compound, symmetry, functional, result
ZnNi3Sr3, Cmcm, r2SCAN, imaginary part of the interband dielectric function at 3 eV 10; imaginary part of the interband dielectric function at 5 eV 2.4
RuFe2Nb, F-43m, r2SCAN, imaginary part of the interband dielectric function at 3 eV 22; imaginary part of the interband dielectric function at 5 eV 11
ordered RhGa0.5Al0.5, P4/mmm, r2SCAN, imaginary part of the interband dielectric function at 3 eV 12; imaginary part of the interband dielectric function at 5 eV 5.0
AgCu6, Immm, r2SCAN, imaginary part of the interband dielectric function at 3 eV 6.3; imaginary part of the interband dielectric function at 5 eV 6.1
Cr4NbZr, F-43m, r2SCAN, imaginary part of the interband dielectric function at 0.5 eV 17; imaginary part of the interband dielectric function at 0.75 eV 30; imaginary part of the interband dielectric function at 1 eV 34; imaginary part of the interband dielectric function at 1.25 eV 40; imaginary part of the interband dielectric function at 1.5 eV 46; imaginary part of the interband dielectric function at 2 eV 48
RhNbGe, P-6m2, r2SCAN, imaginary part of the interband dielectric function at 0.5 eV 44; imaginary part of the interband dielectric function at 0.75 eV 29; imaginary part of the interband dielectric function at 1 eV 26; imaginary part of the interband dielectric function at 1.25 eV 32; imaginary part of the interband dielectric function at 1.5 eV 34; imaginary part of the interband dielectric function at 2 eV 25
SrAg2In5, Immm, r2SCAN, imaginary part of the interband dielectric function at 0.5 eV 44; imaginary part of the interband dielectric function at 0.75 eV 52; imaginary part of the interband dielectric function at 1 eV 68; imaginary part of the interband dielectric function at 1.25 eV 59; imaginary part of the interband dielectric function at 1.5 eV 46; imaginary part of the interband dielectric function at 2 eV 23
Cu4MgLa, F-43m, r2SCAN, imaginary part of the interband dielectric function at 3 eV 12; imaginary part of the interband dielectric function at 5 eV 6.8
Co8V, I4/mmm, r2SCAN, imaginary part of the interband dielectric function at 3 eV 23; imaginary part of the interband dielectric function at 5 eV 4.9
La3Mg3IrPt2, P-62m, r2SCAN, imaginary part of the interband dielectric function at 0.5 eV 82; imaginary part of the interband dielectric function at 0.75 eV 51; imaginary part of the interband dielectric function at 1 eV 46; imaginary part of the interband dielectric function at 1.25 eV 27; imaginary part of the interband dielectric function at 1.5 eV 19; imaginary part of the interband dielectric function at 2 eV 13
InPt6W, P4/mmm, r2SCAN, imaginary part of the interband dielectric function at 3 eV 20; imaginary part of the interband dielectric function at 5 eV 6.9
GaZnAuAg, F-43m, r2SCAN, imaginary part of the interband dielectric function at 0.5 eV 41; imaginary part of the interband dielectric function at 0.75 eV 40; imaginary part of the interband dielectric function at 1 eV 27; imaginary part of the interband dielectric function at 1.25 eV 40; imaginary part of the interband dielectric function at 1.5 eV 35; imaginary part of the interband dielectric function at 2 eV 24
Sc4Cd3Al, P4/mmm, r2SCAN, imaginary part of the interband dielectric function at 0.5 eV 26; imaginary part of the interband dielectric function at 0.75 eV 13; imaginary part of the interband dielectric function at 1 eV 19; imaginary part of the interband dielectric function at 1.25 eV 30; imaginary part of the interband dielectric function at 1.5 eV 26; imaginary part of the interband dielectric function at 2 eV 17
Au6Sc5Ca, Immm, r2SCAN, imaginary part of the interband dielectric function at 3 eV 7.7; imaginary part of the interband dielectric function at 5 eV 6.5
Sr2PtIn6, P-3m1, r2SCAN, imaginary part of the interband dielectric function at 3 eV 11; imaginary part of the interband dielectric function at 5 eV 4.4
Pd2Nb5, I4/mmm, r2SCAN, imaginary part of the interband dielectric function at 3 eV 23; imaginary part of the interband dielectric function at 5 eV 13
In3Ti4, P6/mmm, r2SCAN, imaginary part of the interband dielectric function at 0.5 eV 94; imaginary part of the interband dielectric function at 0.75 eV 56; imaginary part of the interband dielectric function at 1 eV 33; imaginary part of the interband dielectric function at 1.25 eV 25; imaginary part of the interband dielectric function at 1.5 eV 22; imaginary part of the interband dielectric function at 2 eV 18
RhRuSrSb2, I-4m2, r2SCAN, imaginary part of the interband dielectric function at 3 eV 8.6; imaginary part of the interband dielectric function at 5 eV 6.5
Sn4Ni4Sr3, Immm, r2SCAN, imaginary part of the interband dielectric function at 3 eV 6.0; imaginary part of the interband dielectric function at 5 eV 5.1
Pd6Sr2GeSb, C2/m, r2SCAN, imaginary part of the interband dielectric function at 0.5 eV 57; imaginary part of the interband dielectric function at 0.75 eV 31; imaginary part of the interband dielectric function at 1 eV 20; imaginary part of the interband dielectric function at 1.25 eV 18; imaginary part of the interband dielectric function at 1.5 eV 19; imaginary part of the interband dielectric function at 2 eV 15
V6MnGe, Pm-3, r2SCAN, imaginary part of the interband dielectric function at 0.5 eV 95; imaginary part of the interband dielectric function at 0.75 eV 84; imaginary part of the interband dielectric function at 1 eV 66; imaginary part of the interband dielectric function at 1.25 eV 57; imaginary part of the interband dielectric function at 1.5 eV 50; imaginary part of the interband dielectric function at 2 eV 29
Sn2Ag3Mg2, Immm, r2SCAN, imaginary part of the interband dielectric function at 0.5 eV 66; imaginary part of the interband dielectric function at 0.75 eV 42; imaginary part of the interband dielectric function at 1 eV 30; imaginary part of the interband dielectric function at 1.25 eV 28; imaginary part of the interband dielectric function at 1.5 eV 18; imaginary part of the interband dielectric function at 2 eV 13
Hf2PdP2, P63/mmc, r2SCAN, imaginary part of the interband dielectric function at 3 eV 14; imaginary part of the interband dielectric function at 5 eV 8.7
ZrHf3Sc4N8, R-3m, r2SCAN, imaginary part of the interband dielectric function at 3 eV 1.6; imaginary part of the interband dielectric function at 5 eV 5.0